According to r2SCAN, harmonic, RbSbTeO6 (Imma) (element: Rb) has a r2SCAN first phonon gap ω_top/ω_bottom (no gap = 1) of 1.21, a r2SCAN-calculated energy of zero-point motion of 68.5 meV/atom, a r2SCAN vibrational entropy at 298 K of 195.3 J/(mol K), an average vibrational frequency of Rb (r2SCAN) of 59 cm^-1 and a r²SCAN average force constant of rubidium of 20 N/m.